Simulation summary

crystal, space group, theory, absorptive part of the interband relative permittivity at 0.5 eV, absorptive part of the interband relative permittivity at 0.75 eV, absorptive part of the interband relative permittivity at 1 eV, absorptive part of the interband relative permittivity at 1.25 eV, absorptive part of the interband relative permittivity at 1.5 eV, absorptive part of the interband relative permittivity at 2 eV
Zr2Ta3Fe, "P6_3/mmc, #194", r²SCAN, 77, 59, 49, 45, 36, 26
BaMg2Ag2Ga2, R-3m, r²SCAN, 103, 41, 20, 17, 11, 7.8